{"compound": "BiInTe2", "space_group": "R-3m", "method": "r²SCAN+rVV10", "cell volume V (hexagonal axes, 12 atoms) [Å³]": 393.6}
{"compound": "Cu5PdAu6In4", "space_group": "Fmmm", "method": "PET-OMAD-S (machine-learned potential)", "cell volume V (Z = 4) [Å³]": 1024}
{"compound": "SrNiCuSi", "space_group": "P63mc", "method": "DFT (PBEsol)", "cell volume V [Å³]": 148.5, "number of formula units Z": 2}
{"compound": "YLuIn2Al4", "space_group": "P4/mmm", "method": "DFT (PBEsol)", "cell volume V (8 atoms) [Å³]": 159.8, "volume per atom [Å³]": 19.98}
{"compound": "KVBr6", "space_group": "F-43m", "method": "DFT (PBEsol)", "cell volume V (Z = 4) [Å³]": 1024}
{"compound": "Ca2ScTaO6", "space_group": "P4/mmm", "method": "DFT (PBEsol)", "cell volume V (10 atoms) [Å³]": 128.1}
{"compound": "Na2BiIO6", "space_group": "Fm-3m", "method": "r2SCAN meta-GGA", "cell volume V (Z = 4) [Å³]": 567.5}
{"compound": "Cu3GeS4", "space_group": "I-42m", "method": "r2SCAN meta-GGA", "cell volume V [Å³]": 287.4, "number of formula units Z": 2, "volume per atom [Å³]": 17.96}
{"compound": "AgGaTe2", "space_group": "R3m", "method": "r²SCAN+SOC", "cell volume V (hexagonal axes) [Å³]": 376.4, "number of atoms in the cell": 12}
{"compound": "LuNiB4", "space_group": "Pbam", "method": "DFT (PBE)", "cell volume V (Z = 4) [Å³]": 222.7, "volume per atom [Å³]": 9.280}
{"compound": "InAlPAs", "space_group": "Pmm2", "method": "DFT (PBEsol)", "cell volume V [Å³]": 96.10, "number of formula units Z": 1}
{"compound": "SrIr2B2", "space_group": "Fddd", "method": "DFT (PBE)", "cell volume V [Å³]": 619.6, "number of atoms in the cell": 40}
{"compound": "Ga3PAsSb", "space_group": "Imm2", "method": "DFT (PBE)", "cell volume V [Å³]": 296.5, "number of atoms in the cell": 12}
{"compound": "BaSrPb6", "space_group": "Fm-3m", "method": "PET-MAD-S 1.6 (machine-learned potential)", "cell volume V [Å³]": 1049, "number of formula units Z": 4}
{"compound": "K2CaZrS4", "space_group": "P2/m", "method": "HSE06 hybrid DFT", "cell volume V (8 atoms) [Å³]": 198.8, "volume per atom [Å³]": 24.85}
{"compound": "Ti2TaRh", "space_group": "Ama2", "method": "DFT (PBEsol)", "cell volume V (Z = 4) [Å³]": 250.4, "volume per atom [Å³]": 15.65}
{"compound": "K2UBr2Cl4", "space_group": "C2/m", "method": "r²SCAN+U", "cell volume V (18 atoms) [Å³]": 607.3, "volume per atom [Å³]": 33.74}
{"compound": "Mo3Se4", "space_group": "R-3", "method": "DFT (PBEsol)", "cell volume V (hexagonal axes) [Å³]": 868.1, "number of formula units Z": 6}
{"compound": "C", "space_group": "Fd-3m", "method": "optB88-vdW", "cell volume V [Å³]": 46.81, "number of atoms in the cell": 8}
{"compound": "Pb2SnSe2Te", "space_group": "P3m1", "method": "DFT-LDA", "cell volume V [Å³]": 169.8, "number of atoms in the cell": 6}
{"compound": "Ga3ScO6", "space_group": "R3", "method": "GFN1-xTB (tight binding)", "cell volume V (hexagonal axes) [Å³]": 302.3, "number of formula units Z": 3, "volume per atom [Å³]": 10.08}
{"compound": "ordered Sn0.5Si0.5P", "space_group": "I-42d", "method": "r2SCAN meta-GGA", "cell volume V [Å³]": 346.5, "number of atoms in the cell": 16, "volume per atom [Å³]": 21.66}
{"compound": "Au3Ag2In3", "space_group": "P63/mcm", "method": "r2SCAN meta-GGA", "cell volume V [Å³]": 328.5, "number of atoms in the cell": 16, "volume per atom [Å³]": 20.53}
{"compound": "TbN", "space_group": "Fm-3m", "method": "DFT (PBE)", "cell volume V [Å³]": 118.2, "number of atoms in the cell": 8}
{"compound": "Ca4NiO5", "space_group": "C2/m", "method": "r2SCAN meta-GGA", "cell volume V (Z = 2) [Å³]": 254.4}
{"compound": "V6CoNi", "space_group": "Pm-3", "method": "revPBE", "cell volume V (8 atoms) [Å³]": 103.2}
{"compound": "LiCaSBr", "space_group": "P4/nmm", "method": "r2SCAN meta-GGA", "cell volume V (Z = 2) [Å³]": 177.8}
{"compound": "LiSb", "space_group": "P4/mmm", "method": "vdW-DF", "cell volume V [Å³]": 46.84, "number of formula units Z": 1}
{"compound": "Ag2HgGeTe4", "space_group": "I-42m", "method": "optPBE-vdW", "cell volume V (Z = 2) [Å³]": 540.2}
{"compound": "hafnium disulphide (HfS2)", "space_group": "Pnma", "method": "r²SCAN+rVV10", "cell volume V (Z = 4) [Å³]": 211.8, "volume per atom [Å³]": 17.65}
{"compound": "Sr2CaO3", "space_group": "P-3m1", "method": "SevenNet-0 (machine-learned potential)", "cell volume V [Å³]": 98.73, "number of atoms in the cell": 6, "volume per atom [Å³]": 16.45}
{"compound": "Ge4SF6", "space_group": "R3", "method": "DFT-LDA", "cell volume V (hexagonal axes, Z = 3) [Å³]": 511.2, "volume per atom [Å³]": 15.49}